* K2ZnSi (space group Cmcm): r²SCAN electron effective mass along c 0.53 m_e, electron m* (∥ a) 0.79 m_e, effective mass of electrons along the crystallographic b axis 2.1 m_e
* BMgO4V (space group Cmcm, orthorhombic): r2SCAN+U shifted to the HSE06 gap optical absorption edge at 1 μm⁻¹ (direct transitions only) 3.45 eV, calculated absorption onset relative to the band gap 0.12 eV, optical absorption edge at 10 μm⁻¹ (direct transitions only) 4.78 eV, coefficient of direct absorption for 589 nm light 0.00 per μm, η_max of an ideal 0.5 μm thick solar cell (direct transitions only) 1.3 %
* melt-quenched amorphous In0.14Ge0.49Se0.37: r2SCAN with HSE06's shift (remark: a learned potential made the glass) n at 1550 nm 4.076
* Br7Cd3Rb (space group C2/m, monoclinic): HSE calculated bandgap energy 3.08 eV
* As2Rh5Y (space group Immm, orthorhombic): r²SCAN electric field gradient V_zz at Y 5.74 ×10²¹ V/m², (V_xx − V_yy)/V_zz at the Y site 0.13, electric field gradient V_zz at As 9.78 ×10²¹ V/m², (V_xx − V_yy)/V_zz at the As site 0.45, As NQCC (absolute value) 73.5 MHz, max. NQR freq. (As) 38.0 MHz
* HfIr3(111) contact on Sc2O2S(0001): r2SCAN+rVV10 with HSE06 band edges (remark: this method failed a lab check: a barrier's change between two metals on one substrate) electron injection barrier 1.16 eV, hole injection barrier 2.08 eV
* NaP5 (space group Pnma, orthorhombic): r²SCAN mean Bader atomic volume of sodium 10.1 Å3, mean Bader atomic volume of phosphorus 23.3 Å3
* CCuMnSc2 (space group P4/mmm, tetragonal): r²SCAN (remark: With all its spins parallel, the crystal lies 229 meV per spin above this order in r2SCAN, which is far more than in the model. So its spins don't follow the model, and none of these values can be relied on) average spin moment per Mn atom including induced moments 2.49 μ_B
* Hf3O8Ti (space group I-42m, tetragonal), point defect V_O, 8i Wyckoff site with reduced coordinates (0.21, 0.21, 0.16): r2SCAN with HSE06 band edges 300 K emission peak width (FWHM) for capture of a VBM hole by the 0 charge state 0.61 eV
* LaAu2Si2 (space group I4/mmm): r²SCAN mean Bader atomic volume of lanthanum 21.2 Å3, mean Bader atomic volume of gold 22.1 Å3, mean Bader atomic volume of silicon 16.3 Å3
* B6O12TeZn4 (space group I-43m, cubic): r²SCAN E_above_hull 1 meV/atom, cohesion energy 5.65 eV/atom, ρ_calc 4.61 g/cm^3, DFT+SOC formation energy -2.197 eV/atom
* Sc2ZrCo3 (space group P4/mmm): GGA-PBEsol lowest zone-center optical phonon frequency (negative if imaginary) 92.06 1/cm